First-principles data

Task: estimate the DFT-r2SCAN result for Ni3GeS4 (C2).
Answer: cell volume per atom 17 Å³ per atom

Task: estimate the DFT-r2SCAN result for CuCrZrS4 (Cm).
Answer: vibrational free energy F_vib at T = 50 K 40 meV/atom, vibrational free energy F_vib at T = 100 K 37 meV/atom, vibrational free energy F_vib at T = 200 K 22 meV/atom, vibrational free energy F_vib at T = 298 K -3 meV/atom, vibrational free energy F_vib at T = 600 K -121 meV/atom and vibrational free energy F_vib at T = 1000 K -336 meV/atom

Q: What does DFT-r2SCAN give for La2Si2O7 (C2/m, #12)?
A: The electronic part of the relative permittivity (ε_el) is 3.17, the phonon contribution to the static permittivity is 7.43, the n is 1.78, the birefringence δ is 0.082, the normal-incidence reflectance below the band gap is 0.079 and the α_e is 16.2 Å³ per formula unit.
When La2Si2O7 (phase not stated) is measured, the refractive index is 1.752 (at 589 nm, least principal value).

Q: What does DFT-r2SCAN give for CaBiO3 (Pnma, #62)?
A: The Ca 3d projected DOS at the Fermi level (states/eV per Ca atom) is 0.027, the Bi 6s projected DOS at the Fermi level (states/eV per Bi atom) is 0.19, the Bi 6p projected DOS at the Fermi level (states/eV per Bi atom) is 0.058 and the O 2p projected DOS at the Fermi level (states/eV per O atom) is 0.20.